Within r²SCAN, C2HN3 (Cmc21) is found to have an electron effective mass along the c axis of 0.46 m0, a conduction-band effective mass along b of 0.64 m0 and an electron effective mass along a of 0.79 m0. Within r²SCAN, EuRb3Sb2O6 (No. 164) is found to have an ab-plane effective electron mass of 4.7 m0 and an electron effective mass along the c axis of 44 m0. Within r²SCAN+rVV10, Cs3TbEr2Se6 (C2/m) is found to have an electron effective mass along a of 0.42 m0, a conduction-band effective mass along b of 0.42 m0 and an effective mass of electrons along the ab-plane normal of 0.55 m0. LiFeI4 (P-42c) was studied in r²SCAN+U+rVV10, where its ab-plane effective electron mass equals 8.1 m0.